Calculated properties

formula; space group; system; method; remark; result
orthorhombic I4BrF3; #44; -; PET-MAD-S 1.6+D3(BJ) (machine-learned potential); -; "shear sound speed (polycrystalline) 1.056 km/s; θD from the mean sound velocity 111.9 K"
monoclinic Pd2AgTe2; #12; -; r²SCAN; -; mean atomic volume 22 A^3/atom
hexagonal IrTiGe; #187; uniaxial [0001] strain of -1.5%; r²SCAN; -; wavenumber of the lowest-lying optical phonon at the Brillouin zone centre (negative if imaginary) 114.7 cm-1
1T-zirconium disulfide; -; -; r²SCAN+D4; -; "energy per unit area required to peel a layer from the bulk 13.6 meV Å⁻²; single-layer E_vac − E_VBM (E_vac − EF for a metal) 6.792 eV; net magnetic moment per unit area of a freestanding monolayer 0 μB per nm²; calculated offset of the lowest direct gap above the band gap Eg in a free-standing single layer 0.47 eV; calculated bandgap difference ΔEg (isolated layer minus bulk crystal) 0.30 eV"
monoclinic AgCa3Ge3; #12; -; r²SCAN; -; average imaginary part of the interband relative permittivity (800–2500 nm) 9.7
cubic potassium tetracyanozincate (K2Zn(CN)4); #227; -; r²SCAN; -; incompressibility 19 GPa
MgNa2Si5O12 clinopyroxene; -; Na antisite on the Mg site; r²SCAN with HSE06 band edges; further charges may be stable; "ZPL (e⁻ capture at q = 0) 5.65 eV; Franck-Condon shift dFC for capture of an electron by a center of charge 0 0.90 eV; mean phonon energy ħω for electron capture at q = 0 83 meV; lower bound on the Huang–Rhys factor S for electron capture in charge state 0 10.8; classical barrier for nonradiative electron capture in the 0 charge state 6.32 eV; emission maximum assuming radiative electron capture by a center of charge 0 4.76 eV"
triclinic C12H24N10O8Zn; #2; -; r²SCAN+rVV10; -; "hole effective mass at 19° from the b axis 0.72 mₑ; hole mass mh at 19 degrees from [1−10] 2.6 mₑ"